Calculated properties

Task: estimate the DFT (r2SCAN) result for Ca8MgZn2 (space group C2/m, no. 12).
Answer: minimum Ca–Zn interatomic distance 3.05 Å and minimum Ca–Mg interatomic distance 3.53 Å